Calculated properties

formula, space group, case, theory, mean separation between nearest-neighbor gallium and oxygen atoms [angstrom], mean separation between nearest-neighbor antimony and oxygen atoms [angstrom]
(GaxSb1−x)2O3 (x = 0.9375), C2/m, randomly substituted solid solution, r²SCAN, 1.95, 2.16